crystal, theory, result
Fd-3m ScNi2(110) on P212121 KAs(001), r2SCAN+rVV10, shortest distance across the interface 2.32 Å; potential step due to the interface dipole 2.57 eV
tetragonal Hf3Ge(100)/cubic C(100) interface, r2SCAN+rVV10, shortest distance across the interface 2.10 Å
P63/mmc VP(10-10) on P63/mmc MoTe2(0001), r2SCAN+rVV10, shortest distance across the interface 3.20 Å; potential step due to the interface dipole 0.34 eV
"fcc Al(100)/cubic ZnSe(100) interface, coincidence cell 2", r2SCAN+rVV10, shortest distance across the interface 2.65 Å; potential step due to the interface dipole -0.123 eV
"trigonal Ti2O(0001)/trigonal SrMg2As2(10-11) interface, coincidence cell 3", r2SCAN+rVV10, shortest distance across the interface 2.47 Å; potential step due to the interface dipole 2.38 eV
tetragonal Ir3Si(001)/triclinic HfZrO4(001) [baddeleyite (001)] interface, r2SCAN+rVV10, shortest distance across the interface 2.10 Å; potential step due to the interface dipole 0.590 eV
P4/mmm TiAl(101) on C2/c GdNbO4(22-1), r2SCAN+rVV10, shortest distance across the interface 1.87 Å; potential step due to the interface dipole 0.446 eV
trigonal PtSe2(0001)/monoclinic Ni3Sn4(100) interface, r2SCAN+rVV10, shortest distance across the interface 2.21 Å
tetragonal V3B2(100)/tetragonal CdZnTe2(100) [zincblende (110)] interface, r2SCAN+rVV10, shortest distance across the interface 2.12 Å; potential step due to the interface dipole -0.0553 eV
"Fm-3m Pt(111) on P-3m1 Pr2O2S(0001), fit 4", r2SCAN+rVV10, shortest distance across the interface 2.11 Å; potential step due to the interface dipole 1.09 eV
delafossite PtCoO2(0001)/orthorhombic Si2N2O(100) interface, r2SCAN+rVV10, shortest distance across the interface 2.00 Å
tetragonal Nb3B2(110)/P-AuBr(001) interface, r2SCAN+rVV10, shortest distance across the interface 2.59 Å; potential step due to the interface dipole -1.64 eV
trigonal Sc2C(0001)/hexagonal ZnO(0001)A interface, r2SCAN+rVV10, shortest distance across the interface 2.03 Å; potential step due to the interface dipole -1.31 eV
Cmcm ZrSi2(010) on P-4m2 AlInAs2(001) [zincblende (100)], r2SCAN+rVV10, shortest distance across the interface 2.79 Å
β-Ta2N(10-10)/cubic ZnS(110) interface, r2SCAN+rVV10, shortest distance across the interface 2.06 Å; potential step due to the interface dipole -0.10 eV
tetragonal Zr2Ni(110)/monoclinic La2Si2O7(001) interface, r2SCAN+rVV10, shortest distance across the interface 2.26 Å; potential step due to the interface dipole 0.43 eV
"hexagonal Ru(0001)/cubic AlAs(110) interface, coincidence cell 3", r2SCAN+rVV10, shortest distance across the interface 2.39 Å; potential step due to the interface dipole 0.914 eV
orthorhombic NiGe(101)/orthorhombic BaSi2O5(100) interface, r2SCAN+rVV10, shortest distance across the interface 1.98 Å; potential step due to the interface dipole 2.37 eV
tetragonal FeNi(100)/cubic ZnFe2O4(110) interface, r2SCAN+rVV10, shortest distance across the interface 1.85 Å; potential step due to the interface dipole -1.00 eV
"tetragonal InGaSb2(001) [zincblende (100)]/chalcopyrite CuInTe2(001) interface, coincidence cell 3", r2SCAN+rVV10, minimum film–substrate interatomic distance 2.53 Å
fcc Cu(111)/monoclinic Ga2O3(100) interface, r2SCAN+rVV10, shortest distance across the interface 2.25 Å; potential step due to the interface dipole 0.48 eV
"cubic FeCo(110)/cubic BaZrO3(110) interface, coincidence cell 2", r2SCAN+rVV10, shortest distance across the interface 2.11 Å; potential step due to the interface dipole 2.10 eV
cubic PtAl(100)/cubic PbSe(100) interface, r2SCAN+rVV10, shortest distance across the interface 2.63 Å
Pmmn RuB2(110) on R-3m RbHoO2(10-11), r2SCAN+rVV10, shortest distance across the interface 3.09 Å; potential step due to the interface dipole 2.81 eV